{"compound": "K5Pb2S5", "space_group": "C2/m, no. 12", "method": "r2SCAN+rVV10", "mean Bader basin volume (K) [Å³]": 22.4, "mean Bader basin volume (Pb) [Å³]": 29.4, "mean Bader basin volume (S) [Å³]": 39.1}
{"compound": "B4Co3La2Ni", "space_group": "C222, no. 21", "system": "double counting: fixed, bands: pbesol, kelvin: 600", "method": "PBEsol+DMFT at 600 K with a fixed double counting", "magnetic ions' share of the states at the poorer edge of the gap by DMFT, taken as 0 if there is no gap or a wide band sets it [%]": 0.00}
{"compound": "Pd8AuIn2", "space_group": "C2/m", "method": "r2SCAN", "nearest neighbours (Pd–In) [Å]": 2.70, "nearest neighbours (Pd–Au) [Å]": 2.73}
{"compound": "Se6Sn2Zr", "space_group": "C2/m, no. 12", "method": "r2SCAN+D3(BJ)", "density [g/cm³]": 5.624, "mean distance to the nearest neighbour [Å]": 2.695, "lattice constant a [Å]": 14.02, "lattice constant b [Å]": 3.806, "lattice constant c [Å]": 9.219, "β of the conventional cell [°]": 105.6}
{"compound": "As2CoZr6", "space_group": "P-62m, no. 189", "method": "r2SCAN", "mean interband ε2 from 800 to 2500 nm": 38}
{"compound": "Hf4NiGe4", "space_group": "C2/m", "method": "r2SCAN+rVV10+SOC", "density of states within about 0.4 eV of the Fermi level [states/eV per atom]": 0.426}
{"compound": "Ba2Ag3In2", "space_group": "Cmcm", "method": "r2SCAN", "shear modulus [GPa]": 16.4, "Young's modulus [GPa]": 43.3, "Poisson ratio": 0.32, "density [g/cm³]": 6.80, "hydrostatic bulk modulus [GPa]": 40.3, "universal anisotropy index": 0.89}
{"compound": "EuGeSe4Sr", "space_group": "Ama2, no. 40", "method": "r2SCAN+rVV10", "electron mass (along c) [m_e]": 0.38, "electron mass (along a) [m_e]": 0.55, "electron mass (along b) [m_e]": 0.68}